Rh₂Ni in I4/mmm was studied in GGA-PBEsol, where its unit cell volume (Z = 2) equals 75.21 Å³.